{"formula": "Ti₂TaV₂B₆", "sg": "Cmmm, orthorhombic", "xc": "DFT-r2SCAN", "electrons per atom (filled shells, Ti 3d)": 2.9, "band centre from the Fermi level (filled shells, Ti 3d) [eV]": -2.32, "electrons per atom (filled shells, Ta 5d)": 3.9, "band centre from the Fermi level (filled shells, Ta 5d) [eV]": -4.43, "electrons per atom (filled shells, V 3d)": 3.9, "band centre from the Fermi level (filled shells, V 3d) [eV]": -1.97}